First-principles data

Task: estimate the r2SCAN+rVV10 with HSE06 band edges result for the R-3 CrCl<sub>3</sub>(0001)/P-3m1 CaMg<sub>2</sub>Sb<sub>2</sub>(0001) heterojunction.
Answer: valence band offset (CrCl<sub>3</sub> relative to CaMg<sub>2</sub>Sb<sub>2</sub>) -3.07 eV and conduction band offset (CrCl<sub>3</sub> relative to CaMg<sub>2</sub>Sb<sub>2</sub>) -0.33 eV

Q: What does r2SCAN+rVV10 with HSE06 band edges give for I-42m Cu2HgSiTe4(001) on I4/m Ga2Te5(121)?
A: The valence band offset (Cu<sub>2</sub>HgSiTe<sub>4</sub> relative to Ga<sub>2</sub>Te<sub>5</sub>) is 1.03 eV and the conduction band offset (Cu<sub>2</sub>HgSiTe<sub>4</sub> relative to Ga<sub>2</sub>Te<sub>5</sub>) is 0.23 eV.

Task: estimate the r2SCAN+rVV10 with HSE06 band edges result for the Cmc2<sub>1</sub> Ag<sub>5</sub>SbS<sub>4</sub>(010)/Pnma SrHfO<sub>3</sub>(101) heterojunction.
Answer: valence band offset (Ag<sub>5</sub>SbS<sub>4</sub> relative to SrHfO<sub>3</sub>) 1.81 eV and conduction band offset (Ag<sub>5</sub>SbS<sub>4</sub> relative to SrHfO<sub>3</sub>) -2.45 eV

Q: What does r2SCAN+rVV10 with HSE06 band edges give for the P4mm PbTiO<sub>3</sub>(100)/Fd-3m Si(111) heterojunction, lattice match 3?
A: The valence band offset (PbTiO<sub>3</sub> relative to Si) is -1.85 eV and the conduction band offset (PbTiO<sub>3</sub> relative to Si) is -0.106 eV.

Task: estimate the r2SCAN+rVV10 with HSE06 band edges result for the P-3m1 Pr<sub>2</sub>O<sub>3</sub>(0001)/Cmcm Ta<sub>3</sub>N<sub>5</sub>(001) heterojunction (remark: 4f levels left out).
Answer: valence band offset (Pr<sub>2</sub>O<sub>3</sub> relative to Ta<sub>3</sub>N<sub>5</sub>) -1.09 eV and conduction band offset (Pr<sub>2</sub>O<sub>3</sub> relative to Ta<sub>3</sub>N<sub>5</sub>) 1.87 eV

Q: What does r2SCAN+rVV10 with HSE06 band edges give for the P2/c InNbO<sub>4</sub>(110)/Pm-3m LaAlO<sub>3</sub>(110) heterojunction?
A: The valence band offset (InNbO<sub>4</sub> relative to LaAlO<sub>3</sub>) is -0.734 eV and the conduction band offset (InNbO<sub>4</sub> relative to LaAlO<sub>3</sub>) is -0.733 eV.

Q: What does r2SCAN+rVV10 with HSE06 band edges give for the Fdd2 Ag<sub>2</sub>O<sub>3</sub>(010)/Pnma GeSe(001) heterojunction?
A: The valence band offset (Ag<sub>2</sub>O<sub>3</sub> relative to GeSe) is -1.32 eV and the conduction band offset (Ag<sub>2</sub>O<sub>3</sub> relative to GeSe) is -0.95 eV.

Task: estimate the HSE06 result for the F-43m CuI(110)/F-43m ZnTe(110) heterojunction (remark: not checked against measurements).
Answer: valence band offset (CuI relative to ZnTe) 0.01 eV and conduction band offset (CuI relative to ZnTe) 0.52 eV

Q: What does r2SCAN+rVV10 with HSE06 band edges give for F-43m AlSb(111)B on P63/mmc WS2(0001)?
A: The valence band offset (AlSb relative to WS<sub>2</sub>) is 1.07 eV and the conduction band offset (AlSb relative to WS<sub>2</sub>) is 1.12 eV.

Task: estimate the r2SCAN+rVV10 with HSE06 band edges result for P42/nmc HgI2(001) on Pm-3m RbCaF3(100).
Answer: valence band offset (HgI<sub>2</sub> relative to RbCaF<sub>3</sub>) 2.65 eV and conduction band offset (HgI<sub>2</sub> relative to RbCaF<sub>3</sub>) -4.29 eV

Q: What does r2SCAN+rVV10 with HSE06 band edges give for the F-43m ZnTe(110)/F-43m AlAs(100) heterojunction?
A: The valence band offset (ZnTe relative to AlAs) is 0.12 eV and the conduction band offset (ZnTe relative to AlAs) is 0.17 eV.

Task: estimate the r2SCAN+rVV10 with HSE06 band edges result for F-43m BeSe(110) on Ama2 Sr2SnS4(100).
Answer: valence band offset (BeSe relative to Sr<sub>2</sub>SnS<sub>4</sub>) 0.79 eV and conduction band offset (BeSe relative to Sr<sub>2</sub>SnS<sub>4</sub>) 0.54 eV

Q: What does r2SCAN+rVV10 with HSE06 band edges give for F-43m CdTe(100) on C2/m CuNbO3(110)?
A: The valence band offset (CdTe relative to CuNbO<sub>3</sub>) is 1.17 eV and the conduction band offset (CdTe relative to CuNbO<sub>3</sub>) is 0.217 eV.

Q: What does r2SCAN+rVV10 with HSE06 band edges give for R-3c ScBO3(10-14) on R-3m BaGeF6(01-12)?
A: The valence band offset (ScBO<sub>3</sub> relative to BaGeF<sub>6</sub>) is 2.56 eV and the conduction band offset (ScBO<sub>3</sub> relative to BaGeF<sub>6</sub>) is 0.320 eV.

Task: estimate the r2SCAN+rVV10 with HSE06 band edges result for the Fm-3m PbF<sub>2</sub>(110)/P3<sub>2</sub>21 SiO<sub>2</sub>(10-11) heterojunction, lattice match 2.
Answer: valence band offset (PbF<sub>2</sub> relative to SiO<sub>2</sub>) 0.832 eV and conduction band offset (PbF<sub>2</sub> relative to SiO<sub>2</sub>) -1.60 eV

Task: estimate the r2SCAN+rVV10 with HSE06 band edges result for the P6<sub>3</sub>/mmc WS<sub>2</sub>(0001)/R-3m Bi<sub>2</sub>GeTe<sub>4</sub>(0001) heterojunction.
Answer: valence band offset (WS<sub>2</sub> relative to Bi<sub>2</sub>GeTe<sub>4</sub>) -0.394 eV